| crystal | symmetry | system | functional | remark | result | measured |
|---|---|---|---|---|---|---|
| potassium barium thorium selenide (K₂BaThSe₄) | P2/m | - | r²SCAN+rVV10 | - | ΔE(VB1–VB2) 0.04 eV | - |
| anti-Ruddlesden–Popper Ba₄As₂O | - | - | r²SCAN+rVV10 | - | modulus of rigidity 25 GPa; Young's modulus 62 GPa | - |
| intermetallic Hf₃Pd₃Al₂ | P6₃/mcm | (101̄0) slab | RPA, on RPBE's structures | - | adsorption energy ΔE_ads of H at the random-phase approximation (RPA) level -0.44 eV; RPA adsorption energy of CO -1.32 eV; E_ads(H) − E_ads(CO) (RPA) 0.87 eV | - |
| barium silver indium germanide (BaAgInGe₂) | I4̄m2 | - | r2SCAN | - | barium 5p occupation number per atom 6.0; occupied Ba 5p band center relative to the Fermi level -14.07 eV; silver 4d occupation number per atom 9.8; occupied Ag 4d band center relative to the Fermi level -5.09 eV; indium 5s occupation number per atom 1.2; occupied In 5s band center relative to the Fermi level -6.08 eV | - |
| HfP₂S₆ | R3 | - | r²SCAN+rVV10 | without LO-TO splitting | highest optical phonon frequency at Γ 580 1/cm | - |
| Ni5Cu | P-6m2 | -0.75% biaxial strain in the (0001) plane | LDA | - | near-Fermi-level density of states (DOS, window half-width ≈ 0.2 eV) 1.607 states/eV per atom; spin polarization around the Fermi energy -74.71 %; max. atomic spin moment ms 0.611 μB; MAE per atom (> 0 for easy axis) -0.032 meV/atom; magneto-crystalline anisotropy energy (MAE) per volume (positive values favour an easy axis) -0.506 MJ/m³; local orbital moment on the most magnetic species 0.040 μB | - |
| intermetallic Sr₂PdAl₃ | P6₃/mmc | - | r2SCAN | - | real part of the dielectric function at 633 nm -1.4; imaginary part of the dielectric function at 633 nm 16 | - |
| CrB-type TiB | - | - | r2SCAN | - | E_form -0.9 eV/atom | TiB (Pnma): formation enthalpy -160 kJ/mol (298 K) |